[r²SCAN] RhCu5Al6 (Cmmm), (010) surface, 12.6 Å film: surface energy γ = 1.22 J/m^2
[r²SCAN] CsLuAu2Sb2 (P63/mmc), (0001) surface: surface energy γ = 0.34 J/m^2
[r²SCAN] monoclinic Ni3Sn4 (C2/m), (10-1) surface, no spin: surface energy γ = 1.02 J/m^2
[r²SCAN] Ti4GaN2 (Cmcm), (023) surface: surface energy γ = 2.12 J/m^2
[r²SCAN] tetragonal ScHfRh2 (I4/mmm), (100) surface: surface energy γ = 1.61 J/m^2
[r²SCAN] trigonal GeSiC2 (P3m1), (11-20) surface: surface energy γ = 2.53 J/m^2
[r²SCAN] tetragonal Nb2Co2AlSb (P-4m2), (001) surface, no spin (remark: may be polar): surface energy γ = 2.40 J/m^2
[r²SCAN] orthorhombic MnPtB (Cmcm), (010) surface: surface energy γ = 1.92 J/m^2
[r²SCAN] hexagonal Ti4GeN3 (P63/mmc), (10-10) surface: surface energy γ = 1.76 J/m^2
[MACE-MPA-0 (machine-learned potential)] tetragonal AgCu3 (P4/nmm), (001) surface, 13.7 Å film: surface energy γ = 0.73 J/m^2
[r²SCAN] tetragonal Fe4AlSi3 (P4/mmm), (113) surface, no spin: surface energy γ = 2.73 J/m^2
[r²SCAN] rhombohedral RbPb26Se26F (R3m), (01-12) surface: surface energy γ = 0.20 J/m^2
[r2SCAN+rVV10] Al16Sb19 (R3), (01-12) surface: surface energy γ = 0.81 J/m^2
[r2SCAN+rVV10] triclinic C19N (P-1), (121) surface (remark: may be polar): surface energy γ = 3.98 J/m^2
[RPBE] monoclinic CoNi3Ge4 (P21/m), (102) surface, no spin: surface energy γ = 1.25 J/m^2
[r2SCAN+rVV10] triclinic KSnS3 (P-1), (1-20) surface (remark: perhaps lowered by a distortion): surface energy γ = 0.35 J/m^2
[r2SCAN+rVV10] triclinic Bi4(P2Se6)3 (P-1), (-111) surface, terminated by 6 Se, with Se beneath: surface energy γ = 0.29 J/m^2
[r2SCAN+rVV10] orthorhombic magnesium germanium nitride, (100) surface: surface energy γ = 2.02 J/m^2
[r²SCAN] NiCu3 (Pm-3m), (221) surface, no spin: surface energy γ = 1.96 J/m^2
[r²SCAN] tetragonal Co8Sn (I4/mmm), (110) surface: surface energy γ = 1.71 J/m^2
[r²SCAN] rhombohedral Ti3Ru4Si (R-3m), (12-38) surface: surface energy γ = 3.01 J/m^2
[r²SCAN] trigonal MoNiP8 (P-31c), (0001) surface, no spin: surface energy γ = 1.04 J/m^2
[r²SCAN] TaCo4Al3 (I4/mmm), (114) surface: surface energy γ = 2.45 J/m^2
[r²SCAN] CsNH2SO3 (P21/c), (001) surface, ending in half a plane of H over HO: surface energy γ = 0.15 J/m^2
[r²SCAN] tetragonal GdCu2Sn2 (P4/nmm), (102) surface, Cu-terminated, with Gd beneath: surface energy γ = 0.91 J/m^2
[r2SCAN+rVV10] trigonal HgGa2 (P-3m1), (0001) surface (remark: perhaps lowered by a distortion): surface energy γ = 0.59 J/m^2
[r²SCAN] NbPd6Au (P4/mmm), (111) surface: surface energy γ = 1.83 J/m^2
[r2SCAN+rVV10] orthorhombic niobium oxynitride (Pca21), (111) surface: surface energy γ = 1.66 J/m^2
[r²SCAN] BaSrZrTiN4 (P4mm), (110) surface: surface energy γ = 1.27 J/m^2
[r²SCAN] monoclinic Mn3RhPd2 (C2/m), (101) surface: surface energy γ = 1.84 J/m^2
[r2SCAN+rVV10] rhombohedral As2Te2S (R-3m), (0001) surface: surface energy γ = 0.17 J/m^2
[HSEsol+SOC] tetragonal Mg8Bi (I4/mmm), (110) surface, 13.7 Å film (remark: doubtful: it includes the strain energy of another functional's geometry): surface energy γ = 0.79 J/m^2